Simulation summary

crystal & symmetry & functional & valence split off energy [eV] & valence spin splitting [meV] & valence spin splitting coefficient α [eV Å] & conduction spin splitting [meV] & conduction spin splitting coefficient α [eV Å] \\
\hline
CuInGa4Te8 & P-42m, #111 & r²SCAN + spin-orbit coupling & 0.52 & 0.00 & 0.24 & 30 & 0.70 \\
Mg2Ge2As3P & C2, #5 & r²SCAN + spin-orbit coupling & 0.24 & 3 & 0.17 & 1 & 0.13 \\
cotunnite-type ThS2 & - & r²SCAN + spin-orbit coupling & 0.38 & 0.00 & 0.00 & 0.00 & 0.00 \\